Simulation summary

## Cu2ZrS3 in C2/m, No. 12
r²SCAN results
remark: doubtful
direction-averaged hole mass m_h (harmonic mean): 1.077 m_0

## Cs4RhO4 in C2/m
r²SCAN results
remark: doubtful
direction-averaged hole mass m_h (harmonic mean): 2.731 m_0

## Pb2Cd2S3Te in Cm
MN15-L results
remark: doubtful
direction-averaged hole mass m_h (harmonic mean): 0.482 m_0

## TlInCl6 in C2, No. 5, -3.6% biaxial strain in the (001) plane
r²SCAN+D3(BJ) results
remark: doubtful
direction-averaged hole mass m_h (harmonic mean): 2.235 m_0

## zirconium molybdate in P-3m1, No. 164, at 1.5 GPa
rev-vdW-DF2 results
direction-averaged hole mass m_h (harmonic mean): 2.476 m_0

## NaPtPO4 in I4/mcm, No. 140
r²SCAN+D3(BJ)-ATM results
remark: doubtful
direction-averaged hole mass m_h (harmonic mean): 4.693 m_0

## GaYN2 in P-3m1, No. 164
r²SCAN+D3(BJ) results
direction-averaged hole mass m_h (harmonic mean): 0.798 m_0

## In3GaSb3As in Pm, No. 6
HSE06 results
remark: doubtful: the gap is so narrow that the bands may be inverted
direction-averaged hole mass m_h (harmonic mean): 0.238 m_0

## Li2CdSiS2Se2 in Fmm2, No. 42
OFR2 results
remark: doubtful
direction-averaged hole mass m_h (harmonic mean): 1.042 m_0

## SrInAs in P3m1, No. 156
r²SCAN results
direction-averaged hole mass m_h (harmonic mean): 0.265 m_0

## Ag4Cl2IBr in I-4, No. 82
GFN1-xTB (tight binding) results
direction-averaged hole mass m_h (harmonic mean): 1.261 m_0

## C12H8N2O4 in P-1, No. 2, at 4 GPa
r²SCAN+D3(BJ) results
remark: doubtful
direction-averaged hole mass m_h (harmonic mean): 4.712 m_0

## Ba2Cu2Cd2Te5 in P1, at 1 GPa
r²SCAN results
direction-averaged hole mass m_h (harmonic mean): 0.415 m_0

## Rb2BaPb2Te4 in C2/m, No. 12
AM05 results
direction-averaged hole mass m_h (harmonic mean): 0.999 m_0

## HfVO4 in C2/m, No. 12, +2.4% biaxial strain in the (001) plane
PBEsol results
remark: doubtful: the gap is so narrow that the bands may be inverted
direction-averaged hole mass m_h (harmonic mean): 3.642 m_0

## Li2ThBi2 in P-3m1, No. 164
r²SCAN+SOC results
direction-averaged hole mass m_h (harmonic mean): 0.259 m_0